We ran r2SCAN+rVV10 on SnICl (Pnma, #62) and found that its unit-cell volume (12 atoms) is 379.0 Å³.
We ran LAK on reedmergnerite (NaSi<sub>3</sub>BO<sub>8</sub>) and found that its unit-cell volume is 291.7 Å³, its number of formula units Z is 2 and its volume per atom is 11.22 Å³.